compound & space group & system & theory & result \\
\hline
VCo3 & P63/mmc & -3% biaxial strain in the (10-10) plane, other dimensions held & r²SCAN & density of electronic states g(E) within roughly 0.4 eV on either side of the Fermi level 0.744 states/eV per atom; total energy per atom referenced to zero strain 43.11 meV per atom; average in-plane stress (σ$_{xx}$ + σ$_{yy}$)/2 (tensile > 0) -23.71 GPa \\
GaMo$_{6}$Rh & No. 200 & - & GGA-PBEsol & density of electronic states g(E) within roughly 0.4 eV on either side of the Fermi level 0.892 states/eV per atom \\
NbSiC2 & P3m1 & - & vdW-DF-cx & density of electronic states g(E) within roughly 0.4 eV on either side of the Fermi level 0.352 states/eV per atom \\
ordered Hf$_{0.5}$Zr$_{0.5}$Sb$_{0.5}$As$_{0.5}$ & No. 164 & - & AM05 & density of electronic states g(E) within roughly 0.4 eV on either side of the Fermi level 0.295 states/eV per atom \\
As$_{2}$Ga$_{6}$N$_{3}$Sb & No. 8 & - & SOGGA & density of electronic states g(E) within roughly 0.4 eV on either side of the Fermi level 0.087 states/eV per atom \\
ThSi2-type YSi2 & I41/amd & - & rev-vdW-DF2 & density of electronic states g(E) within roughly 0.4 eV on either side of the Fermi level 0.407 states/eV per atom \\
C$_{2}$GaGeHf$_{4}$ & No. 187 & zirconium on the hafnium site (site 2 of 2), 1 in 16 & r²SCAN+SOC & density of electronic states g(E) within roughly 0.4 eV on either side of the Fermi level 0.307 states/eV per atom \\
PdNi2Se2 & C2/m & - & r²SCAN & density of electronic states g(E) within roughly 0.4 eV on either side of the Fermi level 0.708 states/eV per atom \\
BaGaZn & No. 62 & neutral gallium-on-zinc antisite defect, 24-atom cell & GAM & density of electronic states g(E) within roughly 0.4 eV on either side of the Fermi level 0.632 states/eV per atom \\
O$_{6}$Ti$_{2}$V & No. 21 & indium on the vanadium site, 1 in 4 & r²SCAN & density of electronic states g(E) within roughly 0.4 eV on either side of the Fermi level 0.250 states/eV per atom; spin polarisation in the vicinity of the Fermi level 43.38 %; net spin magnetization integrated over the cell 2 μ_B; maximum site-projected spin moment 1.162 μ_B \\
BaO$_{3}$RhSr & No. 12 & - & GGA-PBEsol & density of electronic states g(E) within roughly 0.4 eV on either side of the Fermi level 0.389 states/eV per atom; modulus of rigidity (Hill average) 58.55 GPa; Hill Young's modulus E$_{H}$ 149.6 GPa; Voigt-Reuss-Hill Poisson ratio ν$_{VRH}$ 0.278; polycrystalline longitudinal sound velocity 5.353 km/s; shear sound speed (polycrystalline) 2.969 km/s \\
CoFe$_{5}$GeMn & No. 8 & - & HSE & density of electronic states g(E) within roughly 0.4 eV on either side of the Fermi level 0.353 states/eV per atom; spin polarisation in the vicinity of the Fermi level -28.40 %; maximum site-projected spin moment 3.329 μ_B \\
ordered Ge$_{1.25}$Si$_{1.75}$C & No. 6 & +1% uniaxial strain along [001] & GGA-PBEsol & density of electronic states g(E) within roughly 0.4 eV on either side of the Fermi level 0.122 states/eV per atom; total energy per atom referenced to zero strain 0.708 meV per atom; σ (uniaxial, tension positive) 1.541 GPa \\
Ca$_{2}$PtRh$_{3}$Sn$_{4}$ & No. 115 & - & r²SCAN & density of electronic states g(E) within roughly 0.4 eV on either side of the Fermi level 0.539 states/eV per atom \\
AgC2SeSO6F6 & P1 & - & HSE06+D3(BJ) & density of electronic states g(E) within roughly 0.4 eV on either side of the Fermi level 0.115 states/eV per atom; enthalpy of mixing ΔH$_{mix}$ from the P$\bar{1}$ end members AgC$_{2}$S$_{2}$O$_{6}$F$_{6}$ and AgC$_{2}$Se$_{2}$O$_{6}$F$_{6}$ -0.200 meV per atom \\
C$_{18}$H$_{10}$F$_{2}$N$_{2}$Se$_{4}$ & No. 2 & - & HSE06+D3(BJ) & density of electronic states g(E) within roughly 0.4 eV on either side of the Fermi level 0.069 states/eV per atom \\
BFe$_{2}$Ni & No. 62 & - & DFT-LDA & density of electronic states g(E) within roughly 0.4 eV on either side of the Fermi level 0.782 states/eV per atom; spin polarisation in the vicinity of the Fermi level -27.53 %; maximum site-projected spin moment 2.051 μ_B \\
ordered Zr$_{2.5}$Ti$_{0.5}$Zn$_{2}$ & No. 123 & neutral titanium monovacancy, 40-atom cell & r²SCAN & density of electronic states g(E) within roughly 0.4 eV on either side of the Fermi level 0.784 states/eV per atom \\
Au2CuAgIn8 & I4/mmm & - & r²SCAN & density of electronic states g(E) within roughly 0.4 eV on either side of the Fermi level 0.318 states/eV per atom; frequency of the highest optical mode at Γ in the computed cell 162.8 cm-1; enthalpy of mixing ΔH$_{mix}$ from the P4/mmm end members AuCuIn$_{4}$ and AuAgIn$_{4}$ 0.828 meV per atom \\
AlC$_{3}$Ta$_{4}$ & No. 194 & sodium on the tantalum site (3-fold site), 3.12% Na & r²SCAN & density of electronic states g(E) within roughly 0.4 eV on either side of the Fermi level 0.256 states/eV per atom \\
Ge$_{4}$NiPdZr$_{2}$ & No. 6 & silicon on the germanium site (next to 3 Ge, 2 Ni, 2 Pd and 2 Zr), 1 in 16 & r²SCAN+rVV10 & density of electronic states g(E) within roughly 0.4 eV on either side of the Fermi level 0.358 states/eV per atom \\
RuCo2CuRh2Al6 & Pmm2 & - & r²SCAN & density of electronic states g(E) within roughly 0.4 eV on either side of the Fermi level 0.364 states/eV per atom \\
MnNi5Ag6 & Immm & - & GGA-PBEsol & density of electronic states g(E) within roughly 0.4 eV on either side of the Fermi level 1.106 states/eV per atom; spin polarisation in the vicinity of the Fermi level -27.33 %; modulus of rigidity (Hill average) 51.60 GPa; Hill Young's modulus E$_{H}$ 139.2 GPa; maximum site-projected spin moment 3.869 μ_B; Voigt-Reuss-Hill Poisson ratio ν$_{VRH}$ 0.348 \\
Au$_{10}$CaCu$_{2}$ & No. 2 & neutral copper monovacancy, 26-atom cell & r²SCAN+D4 & density of electronic states g(E) within roughly 0.4 eV on either side of the Fermi level 0.271 states/eV per atom \\